Q: What does HSEsol give for sulvanite Cu3NbTe4 (P-43m)?
A: The unit-cell volume (8 atoms) is 207.4 Å³ and the volume per atom is 25.93 Å³.

Task: estimate the r²SCAN result for FePdF6 (R-3).
Answer: unit-cell volume (hexagonal axes, 24 atoms) 303.8 Å³

Q: What does LDA give for KMnTe2 (I-4m2)?
A: The unit-cell volume (8 atoms) is 233.8 Å³.

Q: What does r²SCAN give for Th2Ni2In (Cmmm)?
A: The unit-cell volume is 220.6 Å³, the number of atoms in the cell is 10 and the volume per atom is 22.06 Å³.

Task: estimate the LDA result for ordered Sn0.5Ge0.5Te (P4/mmm).
Answer: unit-cell volume (4 atoms) 110.5 Å³ and volume per atom 27.62 Å³

Q: What does HSE give for Ca3Mn2O5 (Immm)?
A: The unit-cell volume is 249.4 Å³, the number of formula units Z is 2 and the volume per atom is 12.47 Å³.

Task: estimate the GGA-PBEsol result for AlCu (P4/mmm).
Answer: unit-cell volume 26.22 Å³ and number of atoms in the cell 2

Q: What does SG4 give for LaY4Cu (P4/mmm)?
A: The unit-cell volume is 169.1 Å³ and the number of atoms in the cell is 6.

Task: estimate the r²SCAN result for W5Re2C7 (Amm2).
Answer: unit-cell volume 287.6 Å³, number of atoms in the cell 28 and volume per atom 10.27 Å³

Task: estimate the BLYP result for ordered InP0.5Sb0.5 (R-3m).
Answer: unit-cell volume (hexagonal axes, 12 atoms) 327.5 Å³

Q: What does HISS give for Pb4SnS4Se (R-3m)?
A: The unit-cell volume (hexagonal axes) is 794.6 Å³ and the number of formula units Z is 3.

Q: What does GGA-PBE give for Nb4C2PS (P-6m2)?
A: The unit-cell volume (8 atoms) is 109.9 Å³ and the volume per atom is 13.74 Å³.

Task: estimate the PBEsol+D3 result for Zn4SeSPo2 (I-4).
Answer: unit-cell volume 403.9 Å³ and number of formula units Z 2

Q: What does r²SCAN give for D019 MoIr3?
A: The unit-cell volume (Z = 2) is 115.7 Å³.

Q: What does r²SCAN give for La4IrCu2Si3HI (R3m)?
A: The unit-cell volume (hexagonal axes) is 804.2 Å³ and the number of formula units Z is 3.

Task: estimate the SCAN+rVV10 result for Ag4MoWO8 (F-43m).
Answer: unit-cell volume 793.5 Å³ and number of atoms in the cell 56

Q: What does r²SCAN give for Ba3Hf3Sb5P (Cm)?
A: The unit-cell volume is 744.0 Å³ and the number of atoms in the cell is 24.

Task: estimate the r²SCAN result for Ca2NbN3 (C2/c).
Answer: unit-cell volume (24 atoms) 368.9 Å³

Q: What does MS2 give for AlV3 (Fm-3m)?
A: The unit-cell volume is 219.6 Å³ and the number of formula units Z is 4.

Task: estimate the MACE-MPA-0 (machine-learned potential) result for ordered Mg0.5Zn0.5Se (P3m1).
Answer: unit-cell volume 306.1 Å³ and number of atoms in the cell 12

Q: What does PBEsol+D3(BJ) give for CsH2I (Pmmn)?
A: The unit-cell volume is 214.5 Å³ and the number of atoms in the cell is 8.

Task: estimate the HSE06+D3 result for PtS (P42/mmc).
Answer: unit-cell volume (Z = 2) 71.96 Å³

Q: What does PET-MAD-S 1.6 (machine-learned potential) give for Ca3Cd2Al (P4/mmm)?
A: The unit-cell volume is 162.2 Å³ and the number of atoms in the cell is 6.

Task: estimate the RPBE result for rock salt LiBr (Fm-3m).
Answer: unit-cell volume 178.0 Å³ and number of atoms in the cell 8